First-principles data

According to DFT (LDA), Pd5AuIn3 [P63/mcm] has a magnetic moment per formula unit of 0.00 μB.
At the DFT (r2SCAN) level, Lu5IrSb3 [P63/mcm] (remark: the magnetic order is undecided) shows a total magnetic moment of 0.00 μB/formula unit.
According to DFT (r2SCAN), α-Ni2SiO4 has a net moment of 0.00 μB/formula unit.
At the rev-vdW-DF2 level, ThRh2Si2 [I4/mmm] shows a magnetic moment of 0.00 μB/formula unit.
According to r2SCAN+U, Y2NiSiO6 [I41/acd] has a net moment of 0.00 μB/formula unit.
At the r2SCAN+U level, CoFe(PO4)2 [P1] shows a total moment μ_tot of 0.33 μB per formula unit.
At the DFT-PBE level, Ta4Nb2Si2B [Amm2] shows a total magnetic moment per formula unit of 0.00 μB.
At the DFT (r2SCAN) level, Zn3Al [R-3m] shows a net moment per formula unit of 0.00 μB.
At the DFT-PBE level, CrZrCN [R3m] (remark: not the ground state) shows a total spin moment of 2.39 μB/formula unit.
At the r2SCAN+U level, majindeite (Mg2Mo3O8) shows a net magnetic moment of 0.00 μB per formula unit.
According to r2SCANh, CsAuHg [P4/nmm] has a total spin moment per formula unit of 0.00 μB.
According to DFT (r2SCAN), Cs4NaU3O12 [Im-3m] has a total magnetic moment per formula unit of 1.0 Bohr magnetons.